According to GGA-PBEsol, NiAl3 (space group C2/m, monoclinic) (+2% axial strain in the [100] direction) has a lowest optical phonon at the zone centre (negative if imaginary) of 80.31 cm⁻¹.

At the r2SCAN+rVV10 level, C7H3Li2NO4 (space group C2/c, monoclinic) shows a volume of 10.4 Å³/atom.